Within DFT (r2SCAN), Mn5Sn (space group Cmmm) is found to have a log moment slope with log volume of 0.57 and a hydrostatic bulk modulus of 76.9 GPa. Nb$_{13}$W$_{3}$ (space group #38) was studied in DFT (r2SCAN), where its colour CIELAB (L*) equals 80, its colour CIELAB (a*) equals 2, its colour CIELAB (b*) equals 0.00 and its colour CIELAB (C*) equals 2. Within hybrid DFT (HSE06), ordered Ba$_{1.5}$Sr$_{0.5}$Si (space group #26) is found to have a calculated band gap of 0.59 eV. Within DFT (r2SCAN), LuTa$_{7}$O$_{19}$ (space group #188) is found to have a bulk modulus of 202 GPa. Fe$_{2}$IrCu (space group #65) was studied in DFT (r2SCAN), where its mean Bader charge (Fe) equals 0.57 e, its mean Bader charge (Ir) equals -1.02 e and its mean Bader charge (Cu) equals -0.11 e. Within HSE06, as a correction to r2SCAN+rVV10, BiMgSbO$_{6}$ (110) (space group #102) is found to have a surface ionisation energy by HSE06 of 9.09 eV and a surface electron affinity by HSE06 of 7.23 eV. Within r2SCAN+rVV10 with HSE06 band edges, Cs on K's site in CsK2Sb (space group Fm-3m) (in the growth that favours it most) is found to have a formation energy with Fermi level at valence band top (charge 0) of 0.09 eV. Within PBEsol+DMFT at 600 K, paramagnetic, with an assumed rate for phonons, CuNi$_{3}$O$_{6}$ (space group #2) (double counting: following, bands: pbesol, kelvin: 600) is found to have a paramagnet's resistivity at 600 K by DMFT of 330 μΩ cm and a paramagnet's Seebeck coefficient at 600 K by DMFT of -47.9 μV/K. Within r2SCAN+SOC, electrons as charge carriers in Sr$_{3}$Ga$_{2}$N$_{4}$ (space group #52) is found to have a highest power factor over relaxation time (300 K) of 2.1 ×10¹⁰ W/(m K² s), a highest power factor over relaxation time (600 K) of 5.9 ×10¹⁰ W/(m K² s) and a highest power factor over relaxation time (900 K) of 10 ×10¹⁰ W/(m K² s). Rh$_{3}$Pd$_{2}$ (space group #166) was studied in DFT (r2SCAN), where its width of hyperbolic range equals 0.00 eV and its mean interband ε2 from 800 to 2500 nm equals 95. LaAg$_{3}$Al (space group #107) was studied in DFT (PBEsol), where its density of states within about 0.2 eV of the Fermi level equals 0.686 states/eV per atom, its shear modulus (Hill average) equals 12.62 GPa, its Young's modulus (Hill average) equals 35.95 GPa, its elastic constant C11 equals 81.28 GPa, its elastic constant C12 equals 73.98 GPa and its elastic constant C13 equals 82.06 GPa. Within hybrid DFT (HSE06), BaNa$_{4}$Y$_{4}$ (space group #139) is found to have an energy of formation of 0.38 eV/atom. Within SevenNet-0 (machine-learned potential), NbW$_{3}$ (space group #71) is found to have a lowest optical phonon at the zone centre (negative if imaginary) of 79.26 cm⁻¹. Within DFT (r2SCAN), Cu$_{6}$AuSi (space group #187) is found to have a shear modulus of 49.0 GPa, a Young's modulus of 133 GPa, a Poisson ratio of 0.36, a density of 10.2 g/cm³, a hydrostatic bulk modulus of 162 GPa and a universal anisotropy index of 0.24. Within DFT (r2SCAN), Ca$_{2}$Rh$_{3}$PtSi$_{4}$ (space group #115) is found to have a permittivity at 633 nm (ε1) of -9.5 and a permittivity at 633 nm (ε2) of 10. Mn$_{2}$PdFe$_{9}$ (space group #123) was studied in SevenNet-l3i5 (machine-learned potential), where its bulk modulus equals 160 GPa.